Q: What does PBEsol give for SrCu3O4 (space group P4/mmm)?
A: The cell volume is 105.0 Å³ and the number of atoms in the cell is 8.

Task: estimate the PBE result for PbGe4S5 (space group I4/mmm, tetragonal).
Answer: unit cell volume 444.0 Å³, number of formula units Z 2 and volume per atom 22.20 Å³

Q: What does r²SCAN+U give for Mn3Fe2W(PO4)6 (space group P1)?
A: The unit cell volume (Z = 1) is 450.7 Å³ and the volume per atom is 12.52 Å³.

Q: What does MACE-MPA-0 (machine-learned potential) give for Sc2PdAu3 (space group P4mm, tetragonal)?
A: The conventional cell volume (6 atoms) is 111.2 Å³ and the volume per atom is 18.53 Å³.

Q: What does r²SCAN+rVV10 give for K4Ag2O (space group I4/mmm, tetragonal)?
A: The volume of the unit cell is 461.0 Å³ and the number of formula units Z is 2.

Task: estimate the r²SCAN+rVV10 result for Li2Ca2BrCl5 (space group P1, triclinic).
Answer: conventional cell volume 236.3 Å³ and number of formula units Z 1

Task: estimate the r²SCAN+U+rVV10 result for VF4 (space group C2/c).
Answer: cell volume V 2056 Å³, number of atoms in the cell 160 and volume per atom 12.85 Å³

Q: What does r2SCAN give for K2Na2GaVN4 (space group P21/c)?
A: The volume of the conventional unit cell is 615.2 Å³ and the number of atoms in the cell is 40.

Task: estimate the PET-OMat-S (machine-learned potential) result for Ti2WAl5 (space group Pmm2, orthorhombic).
Answer: cell volume 125.8 Å³ and number of atoms in the cell 8

Task: estimate the MS2 result for rock-salt LiCl (space group Fm-3m, cubic).
Answer: cell volume V (8 atoms) 131.5 Å³

Q: What does PBEsol give for HgZnTe2 (space group P3m1)?
A: The conventional cell volume is 124.8 Å³ and the number of formula units Z is 1.

Q: What does r²SCAN+SOC give for La2PdSn3 (space group Cm, monoclinic)?
A: The unit cell volume (Z = 2) is 320.7 Å³.

Task: estimate the HSE06 result for CV2 (space group P-3m1, trigonal).
Answer: cell volume V (Z = 1) 31.44 Å³ and volume per atom 10.48 Å³

Q: What does r2SCAN give for PdCuSb2 (space group P-3m1, trigonal)?
A: The unit cell volume is 80.31 Å³ and the number of atoms in the cell is 4.

Task: estimate the MACE-MPA-0 (machine-learned potential) result for GdHgCd (space group P63/mmc, hexagonal).
Answer: unit cell volume (Z = 2) 150.3 Å³

Q: What does PBEsol give for Ti2NbN3 (space group Immm, orthorhombic)?
A: The volume of the unit cell (Z = 2) is 116.6 Å³.

Q: What does TM give for TiSb (space group P213, cubic)?
A: The volume of the conventional unit cell (8 atoms) is 152.6 Å³.

Q: What does r²SCAN+D3(BJ) give for AuP2SbSe6 (space group C2, monoclinic)?
A: The unit-cell volume is 510.2 Å³ and the number of atoms in the cell is 20.

Task: estimate the rev-vdW-DF2 result for In2Ga2SSe5 (space group P-3m1).
Answer: volume of the unit cell 236.3 Å³ and number of formula units Z 1

Task: estimate the HSE06 result for Pt4Ag2Se5S (space group Cm, monoclinic).
Answer: unit cell volume 500.2 Å³ and number of formula units Z 2

Q: What does r2SCAN give for Ho2Au (space group Pnma, orthorhombic)?
A: The unit cell volume (Z = 4) is 305.4 Å³.

Task: estimate the r2SCAN result for InAs2Se6 (space group C2/c).
Answer: cell volume V 1189 Å³ and number of atoms in the cell 36

Task: estimate the r2SCAN result for KNi2Te3 (space group R-3m, rhombohedral).
Answer: cell volume (hexagonal axes) 997.9 Å³ and number of formula units Z 6

Q: What does PBE give for WC-type NbN?
A: The unit cell volume (Z = 1) is 21.89 Å³.